We ran r2SCAN on Y<sub>4</sub>Pt<sub>5</sub>Cu (C2/m, monoclinic) and found that its volume is 20.2 Å³ per atom. When ZrTaNb<sub>14</sub> (Cmmm, orthorhombic) is calculated with r2SCAN, the resistivity times mean free path along worst axis is 8.18 ×10⁻¹⁶ Ω m². We ran r2SCAN on La<sub>4</sub>GaSiN (Cmcm, orthorhombic) and found that its resistivity times mean free path along worst axis is 46.6 ×10⁻¹⁶ Ω m². We ran HSE06 + spin-orbit coupling on holes in Ba<sub>2</sub>ZnBi<sub>2</sub> (Ibam, orthorhombic) and found that its highest power factor over relaxation time (300 K) is 2.8 ×10¹⁰ W/(m K² s), its highest power factor over relaxation time (600 K) is 9.2 ×10¹⁰ W/(m K² s) and its highest power factor over relaxation time (900 K) is 16 ×10¹⁰ W/(m K² s). We ran r2SCAN on LiLa<sub>2</sub>InS<sub>5</sub> (Cmc2<sub>1</sub>, orthorhombic) and found that its quadrupole coupling size (In) is 81.7 MHz and its highest NQR line (In) is 13.6 MHz. When stibnite Sb<sub>2</sub>S<sub>3</sub> (+3% isotropic strain within the (001) plane) is calculated with HSE06+D3(BJ), the calculated smallest direct gap is 1.762 eV. In the lab, unstrained Sb2S3 (Pnma) shows a smallest direct gap of 1.72 eV (single crystal, direct, optical absorption). When KTlBaPt<sub>2</sub>Ir<sub>4</sub>B<sub>7</sub>N<sub>7</sub>Te<sub>12</sub> (P3, trigonal) is calculated with r2SCAN+rVV10, the volume is 22.0 Å³ per atom. When CsCoRhSe<sub>3</sub> (P2<sub>1</sub>/m, monoclinic) is calculated with r2SCAN+rVV10, the energy above hull is 12 meV/atom, the cohesive energy is 3.98 eV/atom and the density is 5.93 g/cm³. When LaMg<sub>2</sub>Zn<sub>2</sub>Sn<sub>2</sub> (R-3m, rhombohedral) is calculated with r2SCAN, the quadrupole coupling size (Mg) is 1.84 MHz, the highest NQR line (Mg) is 0.552 MHz, the field gradient Vzz (Zn) is -1.67 ×10²¹ V/m², the field gradient's asymmetry (Zn) is 0.00, the quadrupole coupling size (Zn) is 4.94 MHz and the highest NQR line (Zn) is 1.48 MHz. When Ru<sub>2</sub>ZrGa (Fm-3m, cubic) is calculated with r2SCAN, the elastic constant (C11) is 304 GPa, the elastic constant (C12) is 155 GPa and the elastic constant (C44) is 81.4 GPa. We ran r2SCAN on Re<sub>6</sub>RhB (P-6m2, hexagonal) and found that its volume is 13.5 Å³ per atom. We ran r2SCAN on Zr6InGa2N3 (C2/m) and found that its mean distance from the In site to its 12 nearest neighbours is 3.136 Å.